crystal  space group  theory  relative energy E_rel (reference: R3m ordering) [meV/atom]
PbGe3Te4  #8  r2SCAN  -9.471